Formula & Space group & Functional & Remark & Result \\
\hline
LiSc$_2$I$_2$Br & No. 139 & r2SCAN+rVV10 & - & magnetic moment 0.00 μB/formula unit \\
Cs2NaLiMn2Te4 & C222 & PBEsol+SOC & not the ground state & magnetic moment 9.99 μB per formula unit \\
Zn2Nb2Te5 & Fdd2 & r2SCAN+rVV10 & - & net moment per formula unit 0.00 μB \\
MoMn2C & Cmcm & r²SCAN & - & magnetic moment per formula unit 0.00 μB \\
KSbS$_2$ & No. 13 & GGA-PBEsol & - & net magnetic moment 0.00 μB per formula unit \\
CoCO$_3$ & No. 167 & r²SCAN & - & total magnetic moment 0.00 μB per formula unit \\
Ta$_6$S & No. 2 & r2SCAN+rVV10 & - & magnetic moment 0.00 μB/formula unit \\
Fe$_4$CoBi$_4$ & No. 87 & DFT-LDA & another spin order may be lower & magnetic moment 11.23 μB per formula unit \\